Calculated properties

formula, symmetry, functional, computed band-gap energy [eV]
TaRhAl2, "P4/mmm, no. 123", r²SCAN, 0.0